At the r2SCAN level, AgGa₈ (I4/mmm) shows a mean Bader charge (Ag) of -0.22 e and a mean Bader charge (Ga) of 0.03 e. At the r2SCAN level, SrLa₃V₄O₁₆ (P4̄m2) shows a mean Bader charge (Sr) of 1.67 e, a mean Bader charge (La) of 2.26 e, a mean Bader charge (V) of 2.26 e and a mean Bader charge (O) of -1.09 e. According to r2SCAN, Rb₈Au₂HgO (P1̄) has a mean Bader charge (Rb) of 0.60 e, a mean Bader charge (Au) of -1.07 e, a mean Bader charge (Hg) of -1.16 e and a mean Bader charge (O) of -1.50 e. According to r²SCAN+rVV10, Rb5O2I (Cmcm) has a mean Bader charge (Rb) of 0.76 e, a mean Bader charge (O) of -1.49 e and a mean Bader charge (I) of -0.82 e. According to r2SCAN, Y₅Co₂In₂ (P1̄) has a mean Bader charge (Y) of 1.41 e, a mean Bader charge (Co) of -1.98 e and a mean Bader charge (In) of -1.54 e. At the r2SCAN level, VFe₂Co (P4/mmm) shows a mean Bader charge (V) of 0.82 e, a mean Bader charge (Fe) of -0.23 e and a mean Bader charge (Co) of -0.36 e. According to r2SCAN, La₂AgSi₃ (Imm2) has a mean Bader charge (La) of 1.48 e, a mean Bader charge (Ag) of -0.76 e and a mean Bader charge (Si) of -0.73 e. At the r2SCAN level, BaYPd₁₀ (Pmmm) shows a mean Bader charge (Ba) of 1.31 e, a mean Bader charge (Y) of 1.91 e and a mean Bader charge (Pd) of -0.32 e. At the r2SCAN level, Sc12Mg3Zr (P4/mmm) shows a mean Bader charge (Sc) of 0.36 e, a mean Bader charge (Mg) of -0.57 e and a mean Bader charge (Zr) of -2.64 e. At the r²SCAN+rVV10 level, C₁₈H₁₀FeN₆Ni (Pnnm) shows a mean Bader charge (Fe) of 1.40 e, a mean Bader charge (Ni) of 0.79 e, a mean Bader charge (C) of 0.27 e and a mean Bader charge (N) of -1.39 e. According to r2SCAN, TaMnFeSi (F4̄3m) has a mean Bader charge (Ta) of 1.07 e, a mean Bader charge (Mn) of -0.26 e, a mean Bader charge (Fe) of -0.53 e and a mean Bader charge (Si) of -0.28 e. At the r²SCAN+rVV10 level, Sr₂LaSnSe₅ (Cmc2₁) shows a mean Bader charge (Sr) of 1.54 e, a mean Bader charge (La) of 1.82 e, a mean Bader charge (Sn) of 1.02 e and a mean Bader charge (Se) of -1.18 e.